Computed values

Within HSE06, a S-for-O substitution in monoclinic barium peroxide (space group C2/c) is found to have a trap level Et − Ev (+1/0) of 0.97 eV and a trap depth Ec − Et (+1/0) of 4.02 eV. monoclinic Ba₃SrIr₂O₉ (space group C2/c) was studied in r2SCAN, where its phonon contribution to the Helmholtz free energy (T = 50 K) equals 51 meV/atom, its phonon contribution to the Helmholtz free energy (T = 100 K) equals 48 meV/atom, its phonon contribution to the Helmholtz free energy (T = 200 K) equals 32 meV/atom, its phonon contribution to the Helmholtz free energy (T = 298 K) equals 8 meV/atom, its phonon contribution to the Helmholtz free energy (T = 600 K) equals -104 meV/atom and its phonon contribution to the Helmholtz free energy (T = 1000 K) equals -311 meV/atom. Within r2SCAN+rVV10, KAu2UI8 (space group P-1) is found to have a largest sphere-integrated spin magnetic moment of 1.64 μB. tetragonal BaZnIn₃ (space group I4̄m2) was studied in PBEsol, where its lowest Γ-point phonon frequency excluding acoustic modes (imaginary reported as negative) equals 22.36 cm⁻¹. tetragonal Zr₃Co₂Au (space group P4/mmm) was studied in r2SCAN, where its bulk modulus B equals 136 GPa. Within r2SCAN, cubic Nb₃V₃N (space group Fd3̄m) (remark: metallic, and in good metals electrons carry most of the heat) is found to have a Pugh's ratio B/G of 2.36, a longitudinal sound velocity of 6.79 km s⁻¹, a S-wave velocity VS of 3.53 km s⁻¹, a Debye sound velocity vD of 3.95 km s⁻¹, a Debye temp. of 487 K and a glass limit of κ_lat of 1.3 W/mK. monoclinic Y₃Pd₄Zn₇ (space group C2/m) was studied in r2SCAN, where its average net Bader charge per Y atom equals 1.74 e, its average net Bader charge per Pd atom equals -1.14 e and its average net Bader charge per Zn atom equals -0.09 e. Within r2SCAN+SOC, RbKSiSeS2 (space group C2/m) is found to have a hole-band spin splitting of 0.00 meV, a spin-splitting parameter α of the valence band of 0.00 eV Å, a spin-orbit-induced spin splitting in the conduction band of 0.00 meV and a conduction band spin splitting parameter αc of 0.00 eV Å. The (10-10) surface of Sm2O2Se (space group P-3m1) (ending in half a plane of Se over SmO) was studied in r2SCAN (remark: 4f levels left out), where its isotropic surface stress f (tensile positive) equals -0.1 N/m. α-Mn-type Hf₅Re₂₄ was studied in r2SCAN, where its Re(ε) at 633 nm equals 13 and its imaginary relative permittivity (2nk) at 633 nm equals 39. LuTc2 (space group P63/mmc) was studied in r2SCAN, where its elastic constant C11 equals 229 GPa, its elastic constant C12 equals 191 GPa, its elastic constant C13 equals 149 GPa, its elastic constant C33 equals 272 GPa and its elastic constant C44 equals 21.7 GPa. Within r2SCAN+rVV10, rhombohedral Ba₂Pd₂Al (space group R3̄m) is found to have an absorptive part of the interband relative permittivity at 3 eV of 7.3 and an absorptive part of the interband relative permittivity at 5 eV of 3.1. monoclinic Sr₅CaO₆ (space group C2/m) was studied in r2SCAN, where its average atomic basin volume of strontium from Bader analysis equals 16.8 Å^3, its average atomic basin volume of calcium from Bader analysis equals 12.5 Å^3 and its average atomic basin volume of oxygen from Bader analysis equals 17.1 Å^3. Within PBEsol, low-temperature orthorhombic lanthanum cuprate is found to have an average DOS within approximately ±0.4 eV of the Fermi level of 0.159 states/eV per atom. Conduction electrons in monoclinic La₅O₂NS₄ (space group C2/m) was studied in HSE06+SOC, where its thermopower S with 1e+18 carriers/cm³ at 600 K equals -630 μV K⁻¹, its thermopower S with 1e+19 carriers/cm³ at 600 K equals -432 μV K⁻¹, its thermopower S with 1e+20 carriers/cm³ at 600 K equals -241 μV K⁻¹ and its thermopower S with 1e+21 carriers/cm³ at 600 K equals -80 μV K⁻¹. Within HSE06, orthorhombic Hf₃TiN₂ (space group Amm2) (under biaxial strain of +1% in the (001) plane, other dimensions fixed) is found to have a calculated band gap of 0.00 eV. orthorhombic ZnTlSb (space group Pnma) was studied in r2SCAN+rVV10, where its effective hole mass parallel to a equals 0.25 m_e, its hole mass parallel to the c-axis equals 0.29 m_e and its mh* (∥ b) equals 0.33 m_e. Within r2SCAN+rVV10, tetragonal AgCuIn₂Te₄ (space group I4̄2m) is found to have a first moment of the normalized silver partial phonon density of states of 81 cm⁻¹, a first moment of the normalized copper partial phonon density of states of 125 cm⁻¹, a first moment of the normalized indium partial phonon density of states of 114 cm⁻¹ and a first moment of the normalized tellurium partial phonon density of states of 112 cm⁻¹. Within r2SCAN+rVV10, monoclinic Ag₂MnTe₃ (space group C2/c) is found to have an absolute value of the spin moment μS at the Mn site (SOC included) of 3.96 μB, an absolute value of the spin moment μS at the Te site (SOC included) of 0.13 μB and a net spin moment μS from a spin-orbit calculation of 3.54 μB per formula unit. orthorhombic BaTe₅ (space group Cmmm) was studied in r2SCAN+rVV10, where its electron occupation of the 5p subshell per barium atom equals 6.0, its Ba 5p-band center vs. EF (occupied states) equals -14.08 eV, its electron occupation of the 5s subshell per tellurium atom equals 1.9, its Te 5s-band center vs. EF (occupied states) equals -11.42 eV, its electron occupation of the 5p subshell per tellurium atom equals 4.3 and its Te 5p-band center vs. EF (occupied states) equals -3.10 eV. Ge2Si3C7 (space group Amm2) (at 3 GPa) was studied in r2SCAN+rVV10, where its volume per atom equals 12.6 Å^3/atom. CsTlSiF6 (space group P312) was studied in r2SCAN, where its cesium electric field gradient (Vzz) equals 0.88 ×10²¹ V/m², its cesium electric field gradient (EFG) asymmetry parameter equals 0.00, its Cs quadrupolar coupling constant CQ (absolute value) equals 0.073 MHz, its highest nuclear quadrupole resonance frequency of cesium equals 0.016 MHz, its thallium electric field gradient (Vzz) equals 12.9 ×10²¹ V/m² and its thallium electric field gradient (EFG) asymmetry parameter equals 0.00. Within r2SCAN+rVV10, monoclinic K₃PaGe₂Te₆ (space group C2/m) is found to have a calculated band gap of 1.18 eV. monoclinic RbSnS₄ (space group P2₁/c) was studied in r2SCAN+rVV10, where its volume per atom equals 27.9 Å^3/atom.